Calculated properties

monoclinic Ba3YGa2O8 (No. 12) by r2SCAN meta-GGA => magnetic moment 1.00 μB/formula unit
tetragonal MnV2O4F2 (No. 136) by r2SCAN+U => magnetic moment per formula unit 7.00 μB
cubic BaTaO3 (No. 221) by r2SCAN+rVV10 => magnetic moment 0.00 μB/formula unit
V2OF2 (C2/c) by r2SCAN+U+rVV10 => magnetic moment per formula unit 0.00 μB
CoPtNi4Cu2 (P3m1) by DFT (PBEsol) (remark: another spin order may be lower) => net magnetic moment 4.30 μB per formula unit
CoNi4Cu3 (P1) by HSE06 hybrid DFT (remark: another spin order may be lower) => net magnetic moment 5.32 μB/formula unit
hexagonal NdMg6Pt3 (No. 187) by r2SCAN meta-GGA (remark: 4f moments left out) => total magnetic moment 0.00 μB/formula unit
orthorhombic CdSbAs (No. 24) by r2SCANh => net magnetic moment 0.00 μB/formula unit
tetragonal Pt4HgZn3 (No. 123) by r2SCAN meta-GGA => magnetic moment 0.00 μB/formula unit
tetragonal MgGdPtGe2 (No. 119) by MS-PBEl (remark: another spin order may be lower) => total magnetic moment 7.04 μB per formula unit
MgPtGa (F-43m) by DFT (PBEsol) => total magnetization 0.00 μB per formula unit
NaCu4S4 (P-3m1) by r2SCAN meta-GGA => total spin moment per formula unit 0.00 μB
ZnSe by DFT (PBE) => net moment 0.00 μB/formula unit
hexagonal FeReN2 (No. 194) by r2SCAN meta-GGA => magnetic moment 3.4 μB/formula unit
monoclinic WOBr3 (No. 12) by r2SCAN meta-GGA => net magnetic moment 0.00 μB per formula unit
tetragonal Cs2BiCuCl6 (No. 123) by HSEsol => net magnetic moment 0.00 μB per formula unit